First-principles data

Compound	Symmetry	Case	Functional	Linear thermal expansivity at room temperature by molecular dynamics using a universal machine-learned force field [ppm/K]
TiGe (titanium germanide)	Pnma	temperature: 1600	PET-MAD, by classical dynamics at 300 K	12.0